Simulation summary

half-Heusler NbRuSb (F-43m, no. 216) was studied in DFT (LDA), where its conventional cell volume (12 atoms) equals 225.6 Å³.
triclinic Hf2 S5 Sn2 Te3 (P1, no. 1) was studied in r2SCAN+D3(BJ), where its conventional cell volume equals 324.7 Å³ and its number of atoms in the cell equals 12.
hexagonal Hf1 Ir1 Si1 (P-62m, no. 189) was studied in PET-OMat-S (machine-learned potential), where its conventional cell volume (Z = 3) equals 142.6 Å³.
2H-tungsten diselenide (P63/mmc, no. 194) was studied in DFT (LDA), where its conventional cell volume equals 117.2 Å³, its number of atoms in the cell equals 6 and its volume per atom equals 19.54 Å³.